Computed values

Crystal  Symmetry  Case  Method  Remark  Result  measured
rhombohedral MnPd₂Al₄  R3̄m, #166  -  hybrid DFT (HSE06)  doubtful: it includes the strain energy of another functional's geometry  E_form -0.7 eV atom⁻¹  -
PbTe3  P4/nmm  -  MACE-MPA-0 (machine-learned potential)  -  single-crystal elastic constant C44 5.23 GPa; Poisson's ratio νH in the Hill approximation 0.360; isotropic aggregate VP 2.728 km/s; transverse elastic wave velocity in the polycrystal 1.275 km/s; elastic Debye temperature θD 132.0 K  -
tetragonal ZrTi₃Au₄  P4mm, #99  point defect Nb_Zr, 1/4 substitution  HSEsol  -  N(E) within ~0.4 eV of EF 0.374 states/eV per atom  -
cubic GeTe(110) on top of orthorhombic YAlO₃(100)  -  -  r2SCAN+rVV10  -  work of separation (WoS) 0.570 J m-2; shortest film–substrate distance 2.00 Å; dipole potential step across the interface 0.983 eV  -
monoclinic Bi₃AuO₆  P2/m, #10  -  DFT (r2SCAN)  -  energy above the ground-state hull 24 meV per atom; atomization energy per atom 3.75 eV atom⁻¹; density ρ 9.87 g/cm³; DFT+SOC formation energy -0.885 eV atom⁻¹  -
cubic La₄Mn₆O₁₉  I23, #197  -  r2SCAN+U  -  magnitude of e²qQ/h at the Mn site 12.9 MHz; highest Mn NQR frequency 3.71 MHz  -
Y3CBi  Pm-3m  -  DFT (r2SCAN)  -  color coordinate L* 62; CIELAB red-green coordinate a* 8; CIELAB yellow-blue coordinate b* -2; C* value in CIELAB color space 9  -
RaNiH4  Cmcm  -  hybrid DFT (HSE06)  -  calculated minimum direct band gap 0.95 eV; calculated fundamental gap including spin–orbit effects 0.26 eV; calculated spin-orbit-corrected direct band-gap energy 0.94 eV  -
tetragonal BaAuSn₃  I4mm, #107  -  DFT (r2SCAN)  -  density ρ 8.02 g/cm³; energy relative to competing phases -18 meV per atom; atomization energy per atom 3.61 eV atom⁻¹; total DOS at the Fermi energy 0.23 per eV per atom  -
triclinic Fe₃₈O₃₉  P1̄, #2  -  r2SCAN+U  -  mean atomic volume 10 A^3/atom  -
orthorhombic Zr₃Ti  Pmmn, #59  -  DFT (r2SCAN)  -  EFG Vzz (Ti) 1.39 ×10²¹ V/m²; EFG asymmetry (Ti) 0.18; magnitude of e²qQ/h at the Ti site 8.30 MHz; highest Ti NQR frequency 1.77 MHz  -
monoclinic Ba₄IrI₂Br  P2/m, #10  -  r2SCAN+rVV10  -  imaginary part of the dielectric constant due to interband transitions at 3 eV 5.9; imaginary part of the dielectric constant due to interband transitions at 5 eV 3.1  -
tetragonal B₃As₂Sb  I4̄m2, #119  pressurized to 10 GPa  GLLB-SC  -  calculated band gap Eg 1.1 eV  -
orthorhombic W₂CuNi  Pmm2, #25  -  DFT (r2SCAN)  doubtful: differences from other cells or methods may come from unequal k-meshes, smearings or other settings  min. optical phonon freq. at Γ (imag. as negative) -39.35 cm-1  -
orthorhombic TlCdI₃  Pnma, #62  -  r2SCAN+rVV10  -  occupation n_6s per Tl atom 2.0; Tl 6s-band center vs. VBM (occupied states) -4.08 eV; occupation n_6p per Tl atom 0.9; occupation n_4d per Cd atom 10; Cd 4d-band center vs. VBM (occupied states) -7.97 eV; occupation n_5p per I atom 5.4  -
hexagonal CdTe  P6₄22, #181  conduction electrons  r2SCAN + spin-orbit coupling  The undoped crystal's own electrons and holes change the coefficient by 10 μV/K or more up to 10¹⁸ per cm³ at 900 K, and the second set's often at heavier doping and lower temperature too. Those values hang on the gap, and on giving electrons and holes the same relaxation time. r2SCAN usually makes a gap too narrow. HSE06 gives these bands a gap of 0.81 eV  Seebeck coefficient α for a doping density of 1e+18/cm³ at 900 K -272 μV K⁻¹; Seebeck coefficient α for a doping density of 1e+19/cm³ at 900 K -142 μV K⁻¹  -
C18H19N  C2  -  r2SCAN+rVV10  -  11 component of the elastic stiffness tensor in Voigt notation 16.7 GPa; 12 component of the elastic stiffness tensor in Voigt notation 7.7 GPa; 13 component of the elastic stiffness tensor in Voigt notation 2.8 GPa; 22 component of the elastic stiffness tensor in Voigt notation 15.5 GPa; 23 component of the elastic stiffness tensor in Voigt notation 5.4 GPa; 33 component of the elastic stiffness tensor in Voigt notation 35.3 GPa  -
rhombohedral CaIr₃Sn₇  R3̄c, #167  -  DFT (r2SCAN)  -  DOS at EF with SOC 0.25 per eV per atom  -
Y2Ga3Ge2  C2/m  -  DFT (r2SCAN)  -  DOS at the Fermi level 0.28 per eV per atom  -
amorphous Ga₂₅.₇Al₁₁.₅Sn₂.₄O₆₀.₅  -  -  r2SCAN with HSE06's shift  a learned potential made the glass  n (λ = 633 nm) 1.853  -
triclinic PdPS₄  P1̄, #2  -  r2SCAN+rVV10  metallic, and in good metals electrons carry most of the heat  Pugh's ductility index (B/G) 2.04; longitudinal speed of sound 2.79 km/s; vt 1.52 km/s; Debye sound velocity vD 1.70 km/s; Debye temperature TD 176 K; κL,min 0.39 W m-1 K-1  -
monoclinic BiSO₃F  P2₁/m, #11  -  hybrid DFT (HSE06)  -  calculated direct band gap 4.511 eV; hole effective mass (harmonic mean over directions) 0.895 m0  -
high-temperature La₂WO₆  -  -  DFT (r2SCAN)  -  density ρ 6.82 g/cm³; energy relative to competing phases 7 meV per atom; atomization energy per atom 6.92 eV atom⁻¹  -
MgV2O6  C2/m  -  DFT (PBEsol)  doubtful: a label or description may not fit the structure that was computed  min. optical phonon freq. at Γ (imag. as negative) 90.35 cm-1; average high-frequency dielectric constant 4.098  -
trigonal MgMnF₆  P3̄1c, #163  -  r2SCAN+U  -  Néel transition temperature 2.0 K; mean-field estimate of the ordering temperature 2.8 K; paramagnetic Curie temperature θp -0.28 K; spin wave (SW) bandwidth WSW 0.59 meV; highest magnon speed 0.18 km/s; lowest spin-wave speed c_min 0.13 km/s  -
orthorhombic SrB₄S₇  Pmn2₁, #31  -  DFT (r2SCAN)  -  44 component of the elastic stiffness tensor in Voigt notation 46.0 GPa; 55 component of the elastic stiffness tensor in Voigt notation 56.1 GPa; 66 component of the elastic stiffness tensor in Voigt notation 54.8 GPa  -
orthorhombic AlOCl  Pca2₁, #29  -  r2SCAN+rVV10  -  first moment of the normalized aluminum partial phonon density of states 443 cm-1; first moment of the normalized oxygen partial phonon density of states 524 cm-1; first moment of the normalized chlorine partial phonon density of states 172 cm-1  -
tetragonal ZnIn₂Ga₂  P4/mbm, #127  -  DFT (r2SCAN)  -  bare Drude plasma energy 8.20 eV; minimum unscreened ħω_p over polarizations 7.92 eV; lowest bulk plasmon energy 12.08 eV; negative of the ratio of the real to the imaginary part of the permittivity at 633 nm 2.0; fraction of incident sunlight absorbed by an opaque specimen 12 %; VLT (10 nm film) 12 %  -
GaAl3Sb4  P-43m  -  r2SCAN+rVV10  -  mass-specific isochoric heat capacity at 298 K 0.287 J g⁻¹ K⁻¹  -
orthorhombic CrAsO₄  Cmmm, #65  -  r2SCAN+U  -  11 component of the elastic stiffness tensor in Voigt notation 593 GPa; 12 component of the elastic stiffness tensor in Voigt notation 18.4 GPa; 13 component of the elastic stiffness tensor in Voigt notation 217 GPa; 22 component of the elastic stiffness tensor in Voigt notation 455 GPa; 23 component of the elastic stiffness tensor in Voigt notation 100 GPa; 33 component of the elastic stiffness tensor in Voigt notation 491 GPa  -
triclinic Mn₃HgTe₄  P1, #1  under uniaxial strain of +3% in the [010] direction  PET-OMat-S (machine-learned potential)  -  highest Γ-point phonon frequency of the simulation cell 177.4 cm-1  -
rock-salt PbSe  Fm3̄m, #225  pressurized to 2 GPa  DFT (r2SCAN)  -  lattice parameter a 6.106 Å; density ρ 8.351 g/cm³; average nearest-neighbor distance 3.053 Å; avg. NN distance at the Pb site (6 neighbors) 3.053 Å  PbSe (cubic, Fm-3m) at ambient pressure: a = 6.12 Å (298 K); PbSe (rock salt, Fm-3m) at ambient pressure: density 8.26 g/cm³